At the PBEsol level, cubic MnCoRhGe (space group #216) shows a mean spin polarisation of the phonon-limited current of 94 %, a maximum spin polarization of the phonon-limited current over all directions of 94 % and a magnitude of the mean spin polarization P of the phonon-limited conductivity of 94 %.
At the PBEsol level, tetragonal MnPt5As (space group #123) shows a mean spin polarisation of the phonon-limited current of 32 %, a maximum spin polarization of the phonon-limited current over all directions of 32 %, a magnitude of the mean spin polarization P of the phonon-limited conductivity of 32 % and a ρph(300 K) along the most conductive axis of 11.24 uOhm cm.